Calculated properties

## AlAs$_3$Ga$_2$ in P3m1
GFN1-xTB (tight binding) results
volume of the unit cell: 139.3 Å³
number of atoms in the cell: 6
volume per atom: 23.21 Å³

## LiAlO$_2$ (lithium aluminate) in I$\bar{4}$2d
r²SCANh results
unit cell volume (Z = 4): 159.8 Å³

## GeMg$_2$N$_4$Si in Pc
SevenNet-l3i5 (machine-learned potential) results
unit cell volume: 183.7 Å³
number of formula units Z: 2
volume per atom: 11.48 Å³

## Be$_4$Fe in I4/m
r²SCAN results
unit cell volume: 83.20 Å³
number of atoms in the cell: 10

## IrPdW$_6$ in Pm$\bar{3}$
r²SCAN results
unit-cell volume: 125.2 Å³
number of formula units Z: 1
volume per atom: 15.65 Å³

## 1T-SSeSn
rev-vdW-DF2 results
cell volume V: 73.89 Å³
number of atoms in the cell: 3
volume per atom: 24.63 Å³

## BiCuOTe in P4/nmm
PET-OMAD-S (machine-learned potential) results
unit cell volume: 152.5 Å³
number of formula units Z: 2

## CuO$_4$Sr$_2$ in I4/mmm
LDA results
volume of the conventional unit cell (14 atoms): 172.6 Å³
volume per atom: 12.33 Å³

## GaNi$_6$Si in P4/mmm
HISS results
remark: doubtful
volume of the unit cell: 86.79 Å³
number of formula units Z: 1

## B1 zirconium carbide
GGA-PBEsol results
volume of the conventional unit cell: 101.9 Å³
number of formula units Z: 4

## Be$_5$Cu$_{12}$Ge$_6$PbSe$_{24}$ in C2
r²SCAN results
unit cell volume (Z = 2): 2020 Å³
volume per atom: 21.04 Å³

## Be$_3$N$_4$W in I$\bar{4}$2m
r²SCAN+rVV10 results
conventional cell volume: 142.1 Å³
number of atoms in the cell: 16

## Br$_4$CdMn in P2/m
r²SCAN+U+rVV10 results
unit cell volume (6 atoms): 167.0 Å³

## AlHfIrMg in F$\bar{4}$3m
LDA results
volume of the unit cell (16 atoms): 250.6 Å³

## Hf4Pt4InGaSb2 in I-4
r²SCAN results
unit cell volume: 498.9 Å³
number of formula units Z: 2

## Al$_2$Cu$_3$Ni in C2/m
GGA-PBEsol results
cell volume V (Z = 2): 148.7 Å³
volume per atom: 12.39 Å³